## CaHI(001)/GaSb(100) interface
r2SCAN+rVV10 results
work of separation: 0.19 J m⁻²
shortest nearest-neighbour distance across the interface: 3.63 Å
interface dipole Δ: -0.22 eV